Simulation summary

We ran r2SCAN+rVV10 on C12 Ga2 Li5 (space group P-3m1, trigonal) and found that its unit-cell volume (38 atoms) is 392.9 Å³.

When O5 Ru4 (space group Cmcm, orthorhombic) is calculated with HSE12s, the unit-cell volume is 374.0 Å³ and the number of atoms in the cell is 36.